1. Si2Ge3C3 (Cm, monoclinic): GFN1-xTB (tight binding) volume of the conventional unit cell 233.8 Å³, number of formula units Z 2
2. Ir-Pd-Zn compound Ir2PdZn3 (Cmmm, orthorhombic): GGA-PBEsol volume of the conventional unit cell (12 atoms) 161.3 Å³
3. D022 Mn3Ga (I4/mmm, tetragonal): GGA-PBEsol volume of the conventional unit cell 96.62 Å³, number of formula units Z 2
4. beryllium tungsten nitride (BeWN2) (P63mc, hexagonal): r²SCAN volume of the conventional unit cell 70.96 Å³, number of formula units Z 2
5. Sn2CGe (R3m, rhombohedral): GGA-PBE volume of the conventional unit cell (hexagonal axes) 275.0 Å³, number of atoms in the cell 12, volume per atom 22.91 Å³
6. LuZnSn (F-43m): GGA-PBEsol volume of the conventional unit cell (Z = 4) 265.9 Å³, volume per atom 22.16 Å³
7. rhombohedral GeTe: MACE-MPA-0 (machine-learned potential) volume of the conventional unit cell (hexagonal axes) 171.5 Å³, number of atoms in the cell 6
8. NiCuAl3 (P21/m): r²SCAN volume of the conventional unit cell (10 atoms) 140.0 Å³